Computed values

crystal, space group, theory, film's extinction coefficient k at 365 nm, film's refractive index n at 365 nm
triclinic BaV₈O₁₆, "P1̄, No. 2", "r²SCAN+U with the gap of HSE06, with independent particles", 0.15, 2.29
orthorhombic InSn₃Sb, "Imm2, No. 44", "r²SCAN, with independent particles", 2.97, 3.68